tantalum niobium boride (TaNb2B2) (space group P4/mbm); r2SCAN; mean Bader basin volume V_Bader of Ta: 14.9 Å3; mean Bader basin volume V_Bader of Nb: 13.2 Å3; mean Bader basin volume V_Bader of B: 11.0 Å3
CuLaAsF (space group P4/nmm); r2SCAN; shear modulus G: 53.5 GPa; elastic modulus: 137 GPa; Poisson ratio (ν): 0.28; density: 7.06 g cm⁻³; bulk modulus of elasticity: 102 GPa; A^U: 0.36
intermetallic La4PdIn (space group C2/c); r2SCAN; real relative permittivity (n² − k²) at 633 nm: -8.2; imaginary part of the dielectric constant at a wavelength of 633 nm: 21
Y2RuIn8 (space group P4/mmm); r2SCAN; volume per atom: 23.5 Å^3/atom
barium nickel oxide (BaNiO3) (space group P63mc), ε_[1-100] = +2.4%, uniaxial; r2SCAN (remark: doubtful); lowest zone-center optical phonon frequency (negative if imaginary): 28.00 cm⁻¹; average high-frequency dielectric constant: 5.498; isotropically averaged refractive index n(λ → ∞): 2.345
barium aluminum arsenide (Ba4AlAs4) (space group P42/nmc); r²SCAN+rVV10; Ba 5p orbital occupancy per atom: 6.0; Ba 5p-band center vs. EF (occupied states): -12.93 eV; Al 3p orbital occupancy per atom: 2.0; As 4s orbital occupancy per atom: 1.7; As 4s-band center vs. EF (occupied states): -9.33 eV; As 4p orbital occupancy per atom: 4.6
thallium zinc cobalt fluoride (Tl2ZnCoF6) (space group Fm-3m); r²SCAN+U; magnetic moment: 0.00 μ_B/atom
Mo3TaSe2S6 (space group Pmm2); r²SCAN+rVV10; CIELAB lightness L*: 68; colour parameter a*: -1; CIELAB b* (+ yellow, − blue): -7; CIELAB chroma: 7
Si2N2O (space group Cmc21), fluorine-nitrogen pair (F_O–N_O); HSE06; (0/+1) thermodynamic transition level above the valence band edge: 1.46 eV; (0/+1) thermodynamic transition level below the conduction band edge: 5.15 eV
K3NaCd2F9 (space group P-3m1); r2SCAN; N(EF): 0.20 per eV per atom
1T-SnSe2 (space group P-3m1), bismuth replacing selenium (Bi_Se), 1 out of 18; r²SCAN+D3(BJ); energy of substitution: 1.85 eV
yttrium tungsten oxide (Y3WO7) (space group Cmcm); r²SCAN+U; shear modulus G: 69 GPa; elastic modulus: 183 GPa
ordered Mg0.25Hg0.75Se0.25Te0.75 (space group R3m); PET-OMat-S (machine-learned potential); lowest zone-center optical phonon frequency (negative if imaginary): 17.97 cm⁻¹
scandium indium sulfide (Sc6In4S13) (space group C2/m), (201) face; r2SCAN; specific surface energy: 0.27 J/m²
intermetallic NiAg4Al5 (space group Pm), neutral aluminum-site vacancy (V_Al) (site 4 of 5), supercell size: 40 atoms; SG4; density of states within about 0.4 eV of the Fermi energy: 0.305 states/eV per atom
ordered Sr0.5Ca0.5GaAl (space group P-3m1); r2SCAN; formation energy from the elements: -0.45 eV/atom